Computed values

Compound	Theory	Remark	Valence band offset ΔE_v (positive if lower in Nb0.9Hf0.1O2.45) [eV]
Nb0.9Hf0.1O2.45 in contact with ML WS2	r2SCAN with hybrid band edges	a learned potential made the glass; this method failed its lab check	3.264